Simulation summary

NbPd5Al (P4/mmm), Zn substituting for Pd (11-fold site), 1 in 20 / r2SCAN / a-axis length: 3.977 angstrom / unit cell dimension c: 6.905 angstrom / average bond length at the dopant site (11 nearest neighbors): 2.746 angstrom / volumetric strain based on volume per atom: 0.232 %
1T-TiSe2 / r²SCAN+rVV10 / interband contribution to ε_2 at 3 eV: 6.7 / interband contribution to ε_2 at 5 eV: 7.8
V2Ga16O29 (P321) / HSE06 / calculated energy band gap: 4.77 eV
NdH2Br (R-3m) / r²SCAN+rVV10 shifted to the HSE06 gap / refractive index at 589 nm (E ⊥ c): 2.49 / refractive index along the c axis at 589 nm: 2.23
CuPdSc2 (P4/mmm) / optB88-vdW / calculated energy band gap: 0.00 eV
Ni6In2N (Fm-3m), neutral Ni vacancy, 36-atom cell, from the pure elements / PET-OMat-S (machine-learned potential) / E_f: 0.73 eV
Au2BaGeSe4 (I222) / r²SCAN+rVV10 shifted to the HSE06 gap / calculated absorption edge offset above E_g: 1.12 eV / energy at which direct absorption first reaches 10 per micrometre: 2.68 eV / direct contribution to the absorption coefficient at 589 nm: 0.80 per μm / photovoltaic efficiency limit of a 0.5 μm film from direct optical transitions: 12.1 %
RhTlRb2F6 (Fm-3m) / r2SCAN / distance to the convex hull: 11 meV/atom / energy of cohesion: 3.80 eV atom⁻¹ / volumetric mass density: 5.23 g/cm^3 / formation energy with SOC: -2.356 eV atom⁻¹
Tl2Sr3Cl8 (C2/m) / r²SCAN+rVV10 shifted to the HSE06 gap / energy at which direct absorption first reaches 1 per micrometre: 5.58 eV / calculated absorption edge offset above E_g: 0.23 eV / energy at which direct absorption first reaches 10 per micrometre: 5.89 eV / direct contribution to the absorption coefficient at 589 nm: 0.00 per μm / photovoltaic efficiency limit of a 0.5 μm film from direct optical transitions: 0.0 %
V3B4 (Immm), under uniaxial strain of +3% in the [001] direction / EV93 / D(E) averaged from about 0.2 eV below to about 0.2 eV above E_F: 0.422 states/eV per atom
GdCoC2 (Amm2) / r2SCAN / mean net atomic charge of Gd from Bader analysis: 1.75 e / mean net atomic charge of Co from Bader analysis: 0.14 e / mean net atomic charge of C from Bader analysis: -0.95 e
Ta3C2 (P-3m1) / r2SCAN / average volume per atom: 12.8 Å³/atom
AuCaF6 (P-1) / r2SCAN / shear modulus G: 20.7 GPa / modulus of elasticity in tension: 53.2 GPa / Poisson's ratio ν: 0.28 / volumetric mass density: 5.18 g/cm^3 / bulk modulus B: 36.9 GPa / universal anisotropic index: 5.8
GaInZnTe4 (I-4) / r²SCAN+rVV10 and r²SCAN / Raman shift Δν̃ of the most intense peak: 105 1/cm / Raman peak area percent (strongest line): 53 / scattering efficiency of the strongest Raman-active phonon: 14000 ×10⁻⁹ per cm per sr / Raman scattering efficiency integrated over the whole spectrum: 27000 ×10⁻⁹ per cm per sr / mean optical dielectric constant: 9.03
ScCu3 (Pm-3n) / r2SCAN / minimum Cu–Cu interatomic distance: 2.40 angstrom / nearest-neighbour Sc–Cu distance: 2.68 angstrom
GaMnBa2Te5 (Cmc21) / r²SCAN+rVV10 / DOS(E_F) (with SOC): 0.23 per eV per atom